{"formula": "Ba3Ta2Si2N8", "sg": "Pca21", "xc": "r2SCAN meta-GGA", "conventional cell volume (60 atoms) [Å³]": 1036}
{"formula": "VNbC", "sg": "R3m", "xc": "SCAN", "conventional cell volume (hexagonal axes, 9 atoms) [Å³]": 113.9, "volume per atom [Å³]": 12.65}
{"formula": "MgCdS2", "sg": "I-42d", "xc": "optPBE-vdW", "conventional cell volume [Å³]": 393.7, "number of formula units Z": 4}
{"formula": "Mg6IrRh2Cu3", "sg": "C2/m", "xc": "r2SCAN meta-GGA", "conventional cell volume (Z = 2) [Å³]": 356.0}